Q: What does r2SCAN give for tetragonal zirconium niobium carbide (ZrNbC2) in P4/mmm, #123?
A: The atomic volume is 12.1 Å³/atom.

Task: estimate the PET-OMat-S (machine-learned potential) result for orthorhombic Cu2SrSiTe4 in I222, #23.
Answer: atomic volume 29.7 Å³/atom

Q: What does N12 give for rhombohedral tantalum tungsten zirconium carbide (TaWZr2C4) in R-3m, #166?
A: The atomic volume is 11.3 Å³/atom.

Q: What does r2SCAN give for trigonal copper aluminum tantalum nitride (CuAl2TaN4) in P-3m1, #164?
A: The atomic volume is 11.4 Å³/atom.